DFT results

compound & space group & case & functional & result & lab value \\
\hline
AlMnNb$_6$ & Pm$\bar{3}$ & - & r2SCAN & energy above hull 0.0 meV/atom; cohesive energy 5.82 eV/atom; states at Fermi level 0.65 per eV per atom; unenhanced Sommerfeld coefficient 12.24 mJ/(mol K²); density 7.69 g/cm³ & - \\
FeNi$_2$Rh & P4/mmm & - & r2SCAN & energy above hull 0.0 meV/atom; cohesive energy 4.99 eV/atom; states at Fermi level 0.42 per eV per atom; unenhanced Sommerfeld coefficient 4.00 mJ/(mol K²); density 9.65 g/cm³ & - \\
Ir$_4$Pt & I4/m & - & r2SCAN & energy above hull 51 meV/atom; cohesive energy 6.78 eV/atom; states at Fermi level 0.99 per eV per atom; unenhanced Sommerfeld coefficient 11.70 mJ/(mol K²); density 22.22 g/cm³; formation energy with spin-orbit coupling 0.048 eV/atom & - \\
half-Heusler BiCePd & - & - & r²SCAN+rVV10 & isochoric heat capacity (50 K) 39.9 J/(mol K); isochoric heat capacity (100 K) 62.7 J/(mol K); isochoric heat capacity (200 K) 71.4 J/(mol K); isochoric heat capacity (298 K) 73.2 J/(mol K); isochoric heat capacity (600 K) 74.4 J/(mol K); isochoric heat capacity (1000 K) 74.7 J/(mol K) & - \\
CaCO3 & P321 & - & r2SCAN & vibrational entropy (50 K) 8.0 J/(mol K); vibrational entropy (100 K) 27.0 J/(mol K); vibrational entropy (200 K) 63.5 J/(mol K); vibrational entropy (298 K) 92.5 J/(mol K); vibrational entropy (600 K) 156.5 J/(mol K); vibrational entropy (1000 K) 212.5 J/(mol K) & CaCO3 (R-3c): standard entropy 88.7 J/(mol K) (298 K) \\
CIn$_2$NV$_4$ & P$\bar{3}$m1 & (10$\bar{1}$0) slab, 5.2 Å film & PBEsol+DMFT & electronic heat capacity coefficient γ 46.144 mJ/(mol K²) & - \\
V5(PO4)2(P2O7)2 & P21/c & - & r²SCAN+U & energy above hull 31 meV/atom; states at Fermi level 0.26 per eV per atom; unenhanced Sommerfeld coefficient 19.8 mJ/(mol K²); density 3.13 g/cm³ & - \\
Ga$_2$MoO$_6$ & P4$_2$/mnm & - & r2SCAN & vibrational entropy (50 K) 9.0 J/(mol K); vibrational entropy (100 K) 35.1 J/(mol K); vibrational entropy (200 K) 99.9 J/(mol K); vibrational entropy (298 K) 159.3 J/(mol K); vibrational entropy (600 K) 292.5 J/(mol K); vibrational entropy (1000 K) 401.4 J/(mol K) & - \\
ZrSc2Al9 & P-3m1 & - & PBEsol & mean linear thermal expansion coefficient at 300 K 11.86 10⁻⁶/K; mean Grüneisen parameter at 300 K 1.581; heat capacity at constant pressure at 300 K 273.5 J/(mol K); entropy at 298.15 K 283.4 J/(mol K) & - \\
CdHgSSe & R3m & - & r²SCAN+rVV10 & vibrational entropy (50 K) 44.4 J/(mol K); vibrational entropy (100 K) 84.0 J/(mol K); vibrational entropy (200 K) 140.4 J/(mol K); vibrational entropy (298 K) 177.6 J/(mol K); vibrational entropy (600 K) 245.2 J/(mol K); vibrational entropy (1000 K) 296.0 J/(mol K) & - \\
Pd$_8$SbTi$_2$ & C2/m & - & r2SCAN & energy above hull 72 meV/atom; cohesive energy 4.59 eV/atom; states at Fermi level 0.55 per eV per atom; unenhanced Sommerfeld coefficient 14.2 mJ/(mol K²); density 10.38 g/cm³; formation energy with spin-orbit coupling -0.525 eV/atom & - \\
Be$_8$Na$_6$O$_{11}$ & P$\bar{1}$ & - & r2SCAN & isochoric heat capacity (50 K) 60 J/(mol K); isochoric heat capacity (100 K) 160 J/(mol K); isochoric heat capacity (200 K) 310 J/(mol K); isochoric heat capacity (298 K) 410 J/(mol K); isochoric heat capacity (600 K) 545 J/(mol K); isochoric heat capacity (1000 K) 592 J/(mol K) & - \\
Ca2AuAl & Amm2 & - & r2SCAN & energy above hull 64 meV/atom; cohesive energy 3.33 eV/atom; states at Fermi level 0.75 per eV per atom; unenhanced Sommerfeld coefficient 7.04 mJ/(mol K²); density 4.71 g/cm³; formation energy with spin-orbit coupling -0.557 eV/atom & - \\
Ca$_3$Pt$_2$Zn$_4$ & C2/m & - & r2SCAN & energy above hull 73 meV/atom; cohesive energy 3.22 eV/atom; states at Fermi level 0.46 per eV per atom; unenhanced Sommerfeld coefficient 9.72 mJ/(mol K²); density 6.84 g/cm³; formation energy with spin-orbit coupling -0.592 eV/atom & - \\
Al$_3$MgRu$_2$ & P4/mmm & - & PBEsol+DMFT & electronic heat capacity coefficient γ 3.288 mJ/(mol K²) & - \\
Cd$_4$Ce$_6$Pd$_{13}$ & Im$\bar{3}$m & - & r2SCAN & cohesive energy 4.28 eV/atom; states at Fermi level 0.41 per eV per atom; unenhanced Sommerfeld coefficient 22.1 mJ/(mol K²); density 9.36 g/cm³ & - \\